Computed values

r2SCAN meta-GGA gives Mn2Pt9In [P4/mmm] (remark: metallic, and in good metals electrons carry most of the heat) a bulk modulus divided by modulus of rigidity of 2.90, a vl of 4.27 km/s, a sound velocity vT (shear mode) of 2.07 km/s, an average speed of sound of 2.33 km/s, a Debye temperature of 279 K and a lower limit of lattice thermal conductivity of 0.76 W/m·K.
r2SCAN meta-GGA gives SrScPt2Ga [I-4m2] (remark: metallic, and in good metals electrons carry most of the heat) a bulk modulus divided by modulus of rigidity of 3.38, a vl of 3.81 km/s, a sound velocity vT (shear mode) of 1.76 km/s, an average speed of sound of 1.98 km/s, a Debye temperature of 213 K and a lower limit of lattice thermal conductivity of 0.53 W/m·K.
r2SCAN meta-GGA gives monoclinic Ge2OF5 [C2/m, No. 12] a bulk modulus divided by modulus of rigidity of 2.28, a vl of 5.27 km/s, a sound velocity vT (shear mode) of 2.77 km/s, an average speed of sound of 3.10 km/s, a Debye temperature of 410 K and a lower limit of lattice thermal conductivity of 1.2 W/m·K.
r2SCAN+rVV10 predicts that SrCa3Sb3 [P213] (remark: metallic, and in good metals electrons carry most of the heat) has a bulk modulus divided by modulus of rigidity of 2.08, a vl of 3.92 km/s, a sound velocity vT (shear mode) of 2.12 km/s, an average speed of sound of 2.37 km/s, a Debye temperature of 224 K and a lower limit of lattice thermal conductivity of 0.46 W/m·K.
r2SCAN+rVV10 predicts that Zr2GeAsTe2 [P-4m2] (remark: metallic, and in good metals electrons carry most of the heat) has a bulk modulus divided by modulus of rigidity of 1.37, a vl of 3.75 km/s, a sound velocity vT (shear mode) of 2.28 km/s, an average speed of sound of 2.52 km/s, a Debye temperature of 262 K and a lower limit of lattice thermal conductivity of 0.56 W/m·K.
r2SCAN meta-GGA predicts that tetragonal Ta2Pd3 [I4/mmm, No. 139] (remark: metallic, and in good metals electrons carry most of the heat) has a bulk modulus divided by modulus of rigidity of 2.83, a vl of 4.61 km/s, a sound velocity vT (shear mode) of 2.26 km/s, an average speed of sound of 2.54 km/s, a Debye temperature of 301 K and a lower limit of lattice thermal conductivity of 0.80 W/m·K.
r2SCAN meta-GGA predicts that trigonal Sc3ZrZn8 [P3m1, No. 156] (remark: metallic, and in good metals electrons carry most of the heat) has a bulk modulus divided by modulus of rigidity of 1.54, a vl of 5.34 km/s, a sound velocity vT (shear mode) of 3.15 km/s, an average speed of sound of 3.49 km/s, a Debye temperature of 408 K and a lower limit of lattice thermal conductivity of 1.0 W/m·K.
r2SCAN meta-GGA predicts that rhombohedral Zr2Nb3Fe [R-3m, No. 166] (remark: metallic, and in good metals electrons carry most of the heat) has a bulk modulus divided by modulus of rigidity of 2.94, a vl of 5.21 km/s, a sound velocity vT (shear mode) of 2.52 km/s, an average speed of sound of 2.84 km/s, a Debye temperature of 317 K and a lower limit of lattice thermal conductivity of 0.81 W/m·K.
r2SCAN+U gives Zn2Ni3O8 [P63mc] a bulk modulus divided by modulus of rigidity of 2.60, a vl of 6.85 km/s, a sound velocity vT (shear mode) of 3.45 km/s, an average speed of sound of 3.87 km/s, a Debye temperature of 541 K and a lower limit of lattice thermal conductivity of 1.7 W/m·K.
r2SCAN meta-GGA gives tetragonal Mg5Zr [P4/mmm, No. 123] (remark: metallic, and in good metals electrons carry most of the heat) a bulk modulus divided by modulus of rigidity of 1.63, a vl of 5.75 km/s, a sound velocity vT (shear mode) of 3.34 km/s, an average speed of sound of 3.71 km/s, a Debye temperature of 392 K and a lower limit of lattice thermal conductivity of 0.87 W/m·K.
r2SCAN meta-GGA gives orthorhombic Th(SO4)(OH)2 [Pnma, No. 62] a bulk modulus divided by modulus of rigidity of 1.90, a vl of 4.36 km/s, a sound velocity vT (shear mode) of 2.42 km/s, an average speed of sound of 2.70 km/s, a Debye temperature of 345 K and a lower limit of lattice thermal conductivity of 0.94 W/m·K.
r2SCAN meta-GGA predicts that Mg2Pt3O8 [R-3m] has a bulk modulus divided by modulus of rigidity of 3.33, a vl of 4.95 km/s, a sound velocity vT (shear mode) of 2.29 km/s, an average speed of sound of 2.58 km/s, a Debye temperature of 338 K and a lower limit of lattice thermal conductivity of 1.0 W/m·K.
r2SCAN+U+rVV10 predicts that orthorhombic TlFeBr4 [Pnna, No. 52] has a bulk modulus divided by modulus of rigidity of 2.47, a vl of 2.20 km/s, a sound velocity vT (shear mode) of 1.13 km/s, an average speed of sound of 1.26 km/s, a Debye temperature of 118 K and a lower limit of lattice thermal conductivity of 0.24 W/m·K.
r2SCAN meta-GGA predicts that tetragonal Ca2Au3Zn4In [P-4m2, No. 115] (remark: metallic, and in good metals electrons carry most of the heat) has a bulk modulus divided by modulus of rigidity of 5.01, a vl of 3.34 km/s, a sound velocity vT (shear mode) of 1.33 km/s, an average speed of sound of 1.50 km/s, a Debye temperature of 164 K and a lower limit of lattice thermal conductivity of 0.45 W/m·K.
r2SCAN meta-GGA gives trigonal ZnGeTeO6 [P-31c, No. 163] a bulk modulus divided by modulus of rigidity of 2.30, a vl of 6.27 km/s, a sound velocity vT (shear mode) of 3.29 km/s, an average speed of sound of 3.68 km/s, a Debye temperature of 496 K and a lower limit of lattice thermal conductivity of 1.5 W/m·K.
r2SCAN+rVV10 predicts that EuGa2Te4 [Cccm] has a bulk modulus divided by modulus of rigidity of 1.54, a vl of 3.07 km/s, a sound velocity vT (shear mode) of 1.81 km/s, an average speed of sound of 2.00 km/s, a Debye temperature of 188 K and a lower limit of lattice thermal conductivity of 0.37 W/m·K.
r2SCAN meta-GGA predicts that Y2Nb2C3 [C2/m] (remark: metallic, and in good metals electrons carry most of the heat) has a bulk modulus divided by modulus of rigidity of 1.40, a vl of 7.02 km/s, a sound velocity vT (shear mode) of 4.24 km/s, an average speed of sound of 4.69 km/s, a Debye temperature of 558 K and a lower limit of lattice thermal conductivity of 1.4 W/m·K.
r2SCAN meta-GGA predicts that YMg4Ga2 [Cmmm] (remark: metallic, and in good metals electrons carry most of the heat) has a bulk modulus divided by modulus of rigidity of 1.64, a vl of 5.25 km/s, a sound velocity vT (shear mode) of 3.04 km/s, an average speed of sound of 3.38 km/s, a Debye temperature of 361 K and a lower limit of lattice thermal conductivity of 0.81 W/m·K.
r2SCAN meta-GGA gives NaNbN2 [R-3m] a bulk modulus divided by modulus of rigidity of 1.39, a vl of 7.48 km/s, a sound velocity vT (shear mode) of 4.53 km/s, an average speed of sound of 5.01 km/s, a Debye temperature of 653 K and a lower limit of lattice thermal conductivity of 1.8 W/m·K.
r2SCAN meta-GGA predicts that Ca2La3Sb3O14 [R-3m] has a bulk modulus divided by modulus of rigidity of 1.82, a vl of 6.71 km/s, a sound velocity vT (shear mode) of 3.78 km/s, an average speed of sound of 4.21 km/s, a Debye temperature of 521 K and a lower limit of lattice thermal conductivity of 1.4 W/m·K.
r2SCAN meta-GGA predicts that orthorhombic Mn3CuAl4 [Pmmm, No. 47] (remark: metallic, and in good metals electrons carry most of the heat) has a bulk modulus divided by modulus of rigidity of 1.35, a vl of 6.21 km/s, a sound velocity vT (shear mode) of 3.79 km/s, an average speed of sound of 4.19 km/s, a Debye temperature of 524 K and a lower limit of lattice thermal conductivity of 1.4 W/m·K.
r2SCAN+U predicts that MnSn2TeO8 [Cmmm] (remark: metallic, and in good metals electrons carry most of the heat) has a bulk modulus divided by modulus of rigidity of 2.14, a vl of 6.89 km/s, a sound velocity vT (shear mode) of 3.70 km/s, an average speed of sound of 4.13 km/s, a Debye temperature of 538 K and a lower limit of lattice thermal conductivity of 1.5 W/m·K.
r2SCAN meta-GGA gives rhombohedral Hf2MnCo3 [R-3m, No. 166] (remark: metallic, and in good metals electrons carry most of the heat) a bulk modulus divided by modulus of rigidity of 2.07, a vl of 4.79 km/s, a sound velocity vT (shear mode) of 2.60 km/s, an average speed of sound of 2.90 km/s, a Debye temperature of 358 K and a lower limit of lattice thermal conductivity of 0.95 W/m·K.
r2SCAN+rVV10 gives hexagonal BaTaSe3 [P6_3/mmc, No. 194] (remark: metallic, and in good metals electrons carry most of the heat) a bulk modulus divided by modulus of rigidity of 4.27, a vl of 3.13 km/s, a sound velocity vT (shear mode) of 1.32 km/s, an average speed of sound of 1.50 km/s, a Debye temperature of 150 K and a lower limit of lattice thermal conductivity of 0.37 W/m·K.
r2SCAN+U gives rhombohedral BiNi2SbO6 [R3, No. 146] a bulk modulus divided by modulus of rigidity of 2.38, a vl of 5.69 km/s, a sound velocity vT (shear mode) of 2.95 km/s, an average speed of sound of 3.31 km/s, a Debye temperature of 431 K and a lower limit of lattice thermal conductivity of 1.2 W/m·K.
r2SCAN meta-GGA predicts that tetragonal Ca2Pt5Si2 [P4/mmm, No. 123] (remark: metallic, and in good metals electrons carry most of the heat) has a bulk modulus divided by modulus of rigidity of 2.34, a vl of 4.33 km/s, a sound velocity vT (shear mode) of 2.26 km/s, an average speed of sound of 2.53 km/s, a Debye temperature of 292 K and a lower limit of lattice thermal conductivity of 0.74 W/m·K.
r2SCAN meta-GGA gives RbNaZn2P2 [P-3m1] a bulk modulus divided by modulus of rigidity of 1.41, a vl of 4.77 km/s, a sound velocity vT (shear mode) of 2.88 km/s, an average speed of sound of 3.18 km/s, a Debye temperature of 334 K and a lower limit of lattice thermal conductivity of 0.73 W/m·K.
r2SCAN meta-GGA predicts that Y12Ni6Sb [Im-3] (remark: metallic, and in good metals electrons carry most of the heat) has a bulk modulus divided by modulus of rigidity of 2.17, a vl of 4.18 km/s, a sound velocity vT (shear mode) of 2.23 km/s, an average speed of sound of 2.49 km/s, a Debye temperature of 256 K and a lower limit of lattice thermal conductivity of 0.57 W/m·K.
r2SCAN meta-GGA gives tetragonal La3Co2Si2N3 [I4/mmm, No. 139] (remark: metallic, and in good metals electrons carry most of the heat) a bulk modulus divided by modulus of rigidity of 1.86, a vl of 6.25 km/s, a sound velocity vT (shear mode) of 3.50 km/s, an average speed of sound of 3.89 km/s, a Debye temperature of 462 K and a lower limit of lattice thermal conductivity of 1.2 W/m·K.
r2SCAN meta-GGA gives rhombohedral Ca4TiTa3N8 [R-3m, No. 166] (remark: metallic, and in good metals electrons carry most of the heat) a bulk modulus divided by modulus of rigidity of 1.33, a vl of 7.43 km/s, a sound velocity vT (shear mode) of 4.55 km/s, an average speed of sound of 5.02 km/s, a Debye temperature of 654 K and a lower limit of lattice thermal conductivity of 1.8 W/m·K.
r2SCAN meta-GGA predicts that cubic MgMnCr4Se8 [F-43m, No. 216] has a bulk modulus divided by modulus of rigidity of 2.51, a vl of 4.73 km/s, a sound velocity vT (shear mode) of 2.41 km/s, an average speed of sound of 2.70 km/s, a Debye temperature of 288 K and a lower limit of lattice thermal conductivity of 0.68 W/m·K.
r2SCAN meta-GGA predicts that MgB2S4O16 [C2/c] has a bulk modulus divided by modulus of rigidity of 1.31, a vl of 5.20 km/s, a sound velocity vT (shear mode) of 3.19 km/s, an average speed of sound of 3.53 km/s, a Debye temperature of 461 K and a lower limit of lattice thermal conductivity of 1.2 W/m·K.